Q: What does r²SCAN+rVV10 give for CePuH2Br4 (P-6m2, No. 187)?
A: The E above hull is 2 meV/atom, the E_coh per atom is 3.97 eV atom⁻¹ and the density is 6.11 g/cc.

Task: estimate the r2SCAN meta-GGA result for BaZrWN4 (P2_1/m, No. 11).
Answer: E above hull 52 meV/atom, E_coh per atom 6.12 eV atom⁻¹, density 6.51 g/cc and ΔH_f (incl. SOC) -1.136 eV atom⁻¹

Q: What does r²SCAN+U give for Na4LiCo3O8 (C2/m, No. 12)?
A: The E above hull is 22 meV/atom and the density is 4.48 g/cc.

Q: What does r²SCAN+rVV10 give for C16H14CdN6 (P2_1/c, No. 14)?
A: The E above hull is 181 meV/atom, the E_coh per atom is 5.04 eV atom⁻¹ and the density is 1.84 g/cc.

Task: estimate the r²SCAN+rVV10 result for TlPbSnBr5 (C2/c, No. 15).
Answer: E above hull 86 meV/atom, E_coh per atom 2.92 eV atom⁻¹, density 5.23 g/cc and ΔH_f (incl. SOC) -0.821 eV atom⁻¹

Q: What does r²SCAN+U+rVV10 give for vanadyl molybdate (P4/n, No. 85)?
A: The E above hull is 21 meV/atom and the density is 4.25 g/cc.

Task: estimate the r²SCAN+rVV10 result for C9H7Cl2NO (P-1, No. 2).
Answer: E above hull 233 meV/atom, E_coh per atom 5.02 eV atom⁻¹ and density 1.69 g/cc

Task: estimate the r²SCAN+U result for MnWMoO6 (Pc, No. 7).
Answer: E above hull 68 meV/atom and density 6.87 g/cc

Q: What does r²SCAN+rVV10 give for GdBr2F (P6_3/mmc, No. 194)?
A: The E above hull is 0.0 meV/atom, the E_coh per atom is 4.95 eV atom⁻¹ and the density is 5.74 g/cc.

Q: What does r²SCAN+rVV10 give for C6H20FeN14O8 (P-1, No. 2)?
A: The E above hull is 207 meV/atom, the E_coh per atom is 4.26 eV atom⁻¹ and the density is 1.77 g/cc.

Q: What does r2SCAN meta-GGA give for CsKAuH3 (P6_3/mmc, No. 194)?
A: The E above hull is 45 meV/atom, the E_coh per atom is 2.27 eV atom⁻¹, the density is 4.56 g/cc and the ΔH_f (incl. SOC) is -0.277 eV atom⁻¹.

Task: estimate the r2SCAN meta-GGA result for Rb3TlBe2F8 (P-3m1, No. 164).
Answer: E above hull 45 meV/atom, E_coh per atom 4.45 eV atom⁻¹, density 4.22 g/cc and ΔH_f (incl. SOC) -3.084 eV atom⁻¹

Q: What does r²SCAN+U+rVV10 give for Tl2CdMnBr6 (R-3, No. 148)?
A: The E above hull is 51 meV/atom, the density is 5.85 g/cc and the ΔH_f (incl. SOC) is -1.006 eV atom⁻¹.

Task: estimate the r²SCAN+rVV10 result for AuGa4S7 (Pmn21).
Answer: E above hull 133 meV/atom, E_coh per atom 3.68 eV atom⁻¹, density 4.02 g/cc and ΔH_f (incl. SOC) -0.561 eV atom⁻¹

Q: What does r²SCAN+rVV10 give for C32H30Cl4N4O4 (P-1, No. 2)?
A: The E above hull is 269 meV/atom, the E_coh per atom is 4.92 eV atom⁻¹ and the density is 1.46 g/cc.

Q: What does r²SCAN+U give for TlTiF4 (C2/c, No. 15)?
A: The E above hull is 0.0 meV/atom, the density is 5.85 g/cc and the ΔH_f (incl. SOC) is -3.122 eV atom⁻¹.

Q: What does r²SCAN+rVV10 give for PtGeF6 (C2/m, No. 12)?
A: The E above hull is 48 meV/atom, the E_coh per atom is 3.96 eV atom⁻¹, the density is 6.22 g/cc and the ΔH_f (incl. SOC) is -2.019 eV atom⁻¹.

Q: What does r²SCAN+U+rVV10 give for Al2TiI6Br2 (C2/m, No. 12)?
A: The E above hull is 0.0 meV/atom, the density is 4.09 g/cc and the ΔH_f (incl. SOC) is -0.928 eV atom⁻¹.

Q: What does r²SCAN+rVV10 give for RbLiPtCl6 (P312, No. 149)?
A: The E above hull is 74 meV/atom, the E_coh per atom is 3.22 eV atom⁻¹, the density is 3.34 g/cc and the ΔH_f (incl. SOC) is -1.394 eV atom⁻¹.

Task: estimate the r²SCAN+rVV10 result for CeGaBr (P-3m1, No. 164).
Answer: E above hull 0.0 meV/atom, E_coh per atom 4.37 eV atom⁻¹ and density 5.65 g/cc

Q: What does r2SCAN meta-GGA give for Ca3AlAs3 (Pnma)?
A: The E above hull is 0.0 meV/atom, the E_coh per atom is 3.90 eV atom⁻¹ and the density is 3.59 g/cc.

Task: estimate the r2SCAN meta-GGA result for BaPu2F8 (P-1, No. 2).
Answer: E above hull 29 meV/atom, E_coh per atom 5.58 eV atom⁻¹, density 7.60 g/cc and ΔH_f (incl. SOC) -4.131 eV atom⁻¹

Task: estimate the r2SCAN meta-GGA result for Sr2ZrTiO6 (P4mm, No. 99).
Answer: E above hull 47 meV/atom, E_coh per atom 6.58 eV atom⁻¹ and density 5.16 g/cc

Q: What does r²SCAN+rVV10 give for C10H8N2O5 (Ima2, No. 46)?
A: The E above hull is 262 meV/atom, the E_coh per atom is 5.16 eV atom⁻¹ and the density is 1.66 g/cc.

Task: estimate the r²SCAN+rVV10 result for RbBaCuCl4 (P2_1/m, No. 11).
Answer: E above hull 29 meV/atom, E_coh per atom 3.89 eV atom⁻¹ and density 3.65 g/cc

Task: estimate the r2SCAN meta-GGA result for CaAsO3 (P-1, No. 2).
Answer: E above hull 0.0 meV/atom, E_coh per atom 5.00 eV atom⁻¹ and density 3.74 g/cc

Task: estimate the r2SCAN meta-GGA result for AcCrO4Cl (C2/m).
Answer: E above hull 0.0 meV/atom, E_coh per atom 5.41 eV atom⁻¹, density 4.61 g/cc and ΔH_f (incl. SOC) -2.600 eV atom⁻¹

Q: What does r2SCAN meta-GGA give for K4CaPu3O12 (Im-3m, No. 229)?
A: The E above hull is 0.0 meV/atom, the E_coh per atom is 5.13 eV atom⁻¹, the density is 6.05 g/cc and the ΔH_f (incl. SOC) is -2.734 eV atom⁻¹.

Q: What does r²SCAN+rVV10 give for BaCu2SiSe3S (P1)?
A: The E above hull is 51 meV/atom, the E_coh per atom is 4.24 eV atom⁻¹ and the density is 4.87 g/cc.

Task: estimate the r²SCAN+rVV10 result for RbTl2Br3 (Immm).
Answer: E above hull 25 meV/atom, E_coh per atom 2.94 eV atom⁻¹, density 5.45 g/cc and ΔH_f (incl. SOC) -1.215 eV atom⁻¹

Task: estimate the r²SCAN+U result for A-site-ordered perovskite LuCu3Fe4O12.
Answer: E above hull 43 meV/atom and density 6.53 g/cc

In experiments on GaS (hexagonal (lamellar), P63/mmc), the density is 3.86 g/cm³.
Q: What does r²SCAN+rVV10 give for gallium(II) sulfide (R3m, No. 160)?
A: The E above hull is 0.0 meV/atom, the E_coh per atom is 3.83 eV atom⁻¹ and the density is 3.92 g/cc.